Computed values

At the rVV10 level, GeSb2S2Te2 (space group R3m) shows a lowest optical-branch frequency at the BZ center (negative for an imaginary mode) of 27.05 1/cm.
At the r2SCAN level, Ga4HgP4S (space group R3m) shows a lowest optical-branch frequency at the BZ center (negative for an imaginary mode) of 28.28 1/cm, an average κ_L at room temperature of 8.529 W/m-K, a basal-plane (⊥ c) lattice thermal conductivity at room temperature of 11.63 W/m-K and an isotopically pure lattice thermal conductivity κ_pure at room temperature, averaged over x, y and z of 8.926 W/m-K.
At the r2SCAN level, Cd2HgSn2Te5 (space group Imm2) (in the HgPb2Sn2Te5 lattice) shows a lowest optical-branch frequency at the BZ center (negative for an imaginary mode) of -32.12 1/cm.
According to PBEsol, Cd5HgS2Te4 (space group P3m1) has a lowest optical-branch frequency at the BZ center (negative for an imaginary mode) of 18.30 1/cm.
According to SevenNet-0 (machine-learned potential), AsLiSn (space group R-3m) has a lowest optical-branch frequency at the BZ center (negative for an imaginary mode) of 31.97 1/cm.
According to PBEsol, KLiTe2Zn (space group P3m1) has a lowest optical-branch frequency at the BZ center (negative for an imaginary mode) of 49.63 1/cm.
At the r2SCAN level, AsIn6P4Sb (space group Cm) ((010) biaxial strain, ε = +1.5%) shows a lowest optical-branch frequency at the BZ center (negative for an imaginary mode) of 37.35 1/cm.
According to HSE12, FeGeMn2 (space group F-43m) (remark: doubtful) has a lowest optical-branch frequency at the BZ center (negative for an imaginary mode) of 132.6 1/cm.
According to r²SCAN+D3(BJ), F6O2Rh (space group P-1) (at 2 GPa) has a lowest optical-branch frequency at the BZ center (negative for an imaginary mode) of 68.28 1/cm.
At the SevenNet-l3i5 (machine-learned potential) level, AlNbO6Pb2 (space group I4/m) shows a lowest optical-branch frequency at the BZ center (negative for an imaginary mode) of -32.59 1/cm.
At the PBEsol level, B2Mn3Pd (space group Fmm2) shows a lowest optical-branch frequency at the BZ center (negative for an imaginary mode) of -69.80 1/cm.
According to rVV10, O4Sn3Zn (space group Pmm2) has a lowest optical-branch frequency at the BZ center (negative for an imaginary mode) of 63.84 1/cm.
According to SevenNet-l3i5 (machine-learned potential), AsBa2KO5 (space group Immm) has a lowest optical-branch frequency at the BZ center (negative for an imaginary mode) of -298.7 1/cm.
According to rVV10, Al2BrClTe2 (space group Cm) has a lowest optical-branch frequency at the BZ center (negative for an imaginary mode) of 32.56 1/cm.
According to PBEsol, Li2MgSe4Ti (space group P2/m) (in the Li2MgZrSe4 lattice) has a lowest optical-branch frequency at the BZ center (negative for an imaginary mode) of -128.7 1/cm.
According to HISS, CuMgPtSc (space group F-43m) has a lowest optical-branch frequency at the BZ center (negative for an imaginary mode) of 87.96 1/cm.
At the PET-OMAD-S (machine-learned potential) level, Cd3Sn2S3Se2 (space group R3m) (at 2 GPa) shows a lowest optical-branch frequency at the BZ center (negative for an imaginary mode) of 46.15 1/cm.
At the PET-OMat-S (machine-learned potential) level, Ba2CoSn (space group R3m) shows a lowest optical-branch frequency at the BZ center (negative for an imaginary mode) of 47.60 1/cm.
At the LDA level, AsCaLi (space group P-6m2) shows a lowest optical-branch frequency at the BZ center (negative for an imaginary mode) of 107.2 1/cm.
At the r2SCAN level, Mg2CdZn2S5 (space group I-4m2) (-1.5% biaxial strain in the (001) plane) shows a lowest optical-branch frequency at the BZ center (negative for an imaginary mode) of 46.37 1/cm, a one-third of the trace of the high-frequency dielectric tensor of 4.704, a directionally averaged long-wavelength refractive index of 2.169 and a birefringence (n_e − n_o) of -0.001.